Calculated properties

| Crystal | Symmetry | System | Functional | m_e* [m_0] |
|---|---|---|---|---|
| orthorhombic HfSnS3 | Pnma, #62 | carriers: electrons | HSE06 with spin-orbit coupling where it matters, over all directions | 0.66 |